Simulation summary

DFT-r2SCAN gives Al₂CuTc in P4/mmm, #123 a mean energy for a set of vacant lattice sites of 1.07 eV.

DFT-r2SCAN predicts that B2 TiCo in Pm-3m has a mean energy for a set of vacant lattice sites of 2.01 eV.

DFT-r2SCAN gives CoTc₂TiV₂ in P4₂/mmc, #131 a mean energy for a set of vacant lattice sites of 2.22 eV.

DFT-r2SCAN predicts that NiScSi₂Ti in C2/m, #12 has a mean energy for a set of vacant lattice sites of 2.00 eV.

DFT-r2SCAN gives Zr2Fe3Si in P63/mmc a mean energy for a set of vacant lattice sites of 2.81 eV.